Computed values

GGA-PBEsol run on cubic Hf1 Pd7 in Fm-3m finished: volume = 15.0 Å³/atom
r²SCAN run on NiAuF in Pmn21 finished: shear modulus = 32.5 GPa, Young's modulus = 84.0 GPa, Poisson ratio = 0.29, density = 10.5 g/cm³, hydrostatic bulk modulus = 65.0 GPa, universal anisotropy index = 1.1
r2SCAN+rVV10 run on monoclinic La5 Te6 in C2/m finished: band centre from the Fermi level (filled shells, Te 5p) = -3.47 eV
PET-OMat-S (machine-learned potential) run on trigonal Al1 As2 Ga2 P1 in P3m1, (0001)-plane biaxial strain: +0.75% finished: volume = 23.0 Å³/atom
r²SCAN run on tetragonal Ca1 Nb2 O8 Ti1 in I-4m2 finished: volume = 13.1 Å³/atom
HSE run on triclinic F12 Ta2 V1 in P-1 finished: calculated layer band gap = 3.18 eV
r2SCAN+rVV10 run on non-crystalline In2O3-ZnO (molar ratio 48.1:51.9) (remark: a learned potential made the glass) finished: harmonic heat capacity (500 K) = 0.448 J/(g K), harmonic heat capacity (600 K) = 0.460 J/(g K)
a dielectric-dependent hybrid with spin–orbit coupling run on SrTiO3/LaAl0.25Sc0.75O3 heterojunction, pseudomorphic on LaAl0.25Sc0.75O3(001) finished: hole barrier from the first layer into the second = 0.281 eV, calculated first layer's gap = 3.37 eV, calculated second layer's gap = 6.28 eV
r2SCAN+rVV10 run on monoclinic C12H6N4O2Zn in Pc finished: mean Bader charge (Zn) = 1.34 e, mean Bader charge (C) = 0.22 e, mean Bader charge (O) = -1.26 e, mean Bader charge (N) = -0.47 e, mean Bader charge (H) = 0.08 e
r²SCAN run on tetragonal Re1 Zn3 Zr4 in P4/mmm finished: plasma frequency = 2.77 eV, rms Fermi velocity = 3.73 ×10⁵ m/s, resistivity times mean free path = 25.0 ×10⁻¹⁶ Ω m², lowest plasma frequency = 1.69 eV, highest plasma frequency = 3.18 eV, resistivity times mean free path along best axis = 19.5 ×10⁻¹⁶ Ω m²
r²SCAN run on tetragonal Cs1 In3 in I-4m2 finished: electronic permittivity = 36.2, ionic permittivity = 4.81, refractive index = 6.01, birefringence = 1.578, reflectance below the gap = 0.511, electronic polarisability = 31.5 Å³ per formula unit
r2SCAN+rVV10 run on monoclinic As1 At3 Ba6 Te2 in C2/m finished: mean Bader basin volume (Ba) = 31.1 Å³, mean Bader basin volume (As) = 48.4 Å³, mean Bader basin volume (Te) = 54.7 Å³, mean Bader basin volume (At) = 58.3 Å³
r²SCAN run on trigonal Ag2 S6 Sc2 Ti1 in P-31m finished: formation energy = -1.44 eV/atom
LDA run on Zr2SO3I4 in P1 finished: electron effective mass = 1.88 m_e
r2SCAN+rVV10 run on NiCoMnMo4B7N7SeS7Cl6 in P-3 finished: volume = 16.2 Å³/atom
r²SCAN run on rhombohedral Ga12 Ni6 Sr1 in R-3m finished: nearest neighbours (Ni–Ga) = 2.37 Å, nearest neighbours (Sr–Ga) = 3.22 Å
r²SCAN run on Zn6TiO8 in Fm-3m, +1.5% uniaxial strain along [111] finished: static dielectric constant = 26.8
r²SCAN run on Ca2Pd3AuAs4 in P-4m2 finished: interband ε2 (0.5 eV) = 45, interband ε2 (0.75 eV) = 62, interband ε2 (1 eV) = 37, interband ε2 (1.25 eV) = 29, interband ε2 (1.5 eV) = 21, interband ε2 (2 eV) = 8.5
HSE06 with spin–orbit coupling run on rhombohedral F6 Ge1 Sr1 in R-3, p-type conduction (remark: The holes are so heavy that they may hop rather than move in bands, which the calculation assumes) finished: Seebeck coefficient at 300 K (doping 1e+18 per cm³) = 838 μV/K, Seebeck coefficient at 300 K (doping 1e+19 per cm³) = 639 μV/K, Seebeck coefficient at 300 K (doping 1e+20 per cm³) = 441 μV/K, Seebeck coefficient at 300 K (doping 1e+21 per cm³) = 244 μV/K
r²SCAN run on monoclinic Ba3 Cu1 O9 Ru2 in P2_1/m finished: energy above hull = 0.0 meV/atom, cohesive energy = 5.21 eV/atom, density = 6.64 g/cm³
r2SCAN+U run on rhombohedral Mn3 O6 Te1 in R-3 finished: formation energy = -1.80 eV/atom
SevenNet-l3i5 (machine-learned potential) run on cubic Cr1 Cs2 F6 in Fm-3m, (110)-oriented surface, 9.4 Å thick finished: surface energy = 0.15 J/m2
r²SCAN run on ZnO in P3m1 finished: electronic permittivity = 4.42, ionic permittivity = 4.74, refractive index = 2.10, birefringence = 0.009, reflectance below the gap = 0.126, electronic polarisability = 3.00 Å³ per formula unit [observed: ZnO (2H, P63mc): electronic permittivity = 3.72; ZnO (P63mc): refractive index = 2.02 (average, white pigment); ZnO (zincite, P63mc): size of the birefringence = 0.016 (at 589 nm, uniaxial positive)]
SCAN run on cubic F6 Nb1 Zr1 in Fm-3m (remark: doubtful: it includes the strain energy of another functional's geometry) finished: formation energy = -3.20 eV/atom
r2SCAN with spin–orbit coupling run on triclinic Ba4 Se3 Si2 Te5 in P1, mobile electrons finished: Seebeck coefficient at 900 K (doping 1e+18 per cm³) = -665 μV/K, Seebeck coefficient at 900 K (doping 1e+19 per cm³) = -466 μV/K, Seebeck coefficient at 900 K (doping 1e+20 per cm³) = -271 μV/K, Seebeck coefficient at 900 K (doping 1e+21 per cm³) = -94 μV/K
r²SCAN run on tetragonal Ca1 Co2 P1 Si1 in I4mm finished: colour CIELAB (L*) = 69, colour CIELAB (b*) = 3, colour CIELAB (C*) = 4
r²SCAN run on tetragonal La1 Mg2 Y1 in P4/mmm finished: reflectance (450 nm) = 55 %, reflectance (550 nm) = 58 %, reflectance (633 nm) = 61 %, reflectance (650 nm) = 62 %
HSE06+BSE run on beta-Al2TiO5 finished: binding energy of the lowest direct exciton = 1.135 eV, energy of the lowest bright exciton = 3.918 eV, refractive index at 589 nm with excitons = 2.066 [observed: refractive index = 1.98 (orthorhombic, at 589 nm, least principal value)]
r2SCAN+rVV10 run on orthorhombic Pb1 Se4 Yb2 in Pnma finished: magnetic moment = 0.00 μB/atom
r²SCAN run on tetragonal B2 Co2 N3 Y3 in I4/mmm finished: magnetic moment = 0.00 μB/atom
a dielectric-dependent hybrid with spin–orbit coupling run on AgNbO3/NaNbO3 heterojunction, pseudomorphic on BiGa0.5Sc0.5O3(001) (remark: this method failed a lab check: barrier for electrons) finished: electron barrier from the first layer into the second = 0.292 eV
r2SCAN+rVV10 shifted to the HSE06 gap run on orthorhombic ordered Cd0.25Zn0.75Se in Amm2 finished: refractive index at long wavelengths = 2.48, electronic permittivity = 6.15, refractive index at 589 nm = 2.75, birefringence at long wavelengths = 0.009, birefringence at 589 nm = 0.012, onset of direct absorption at 1 per μm = 2.12 eV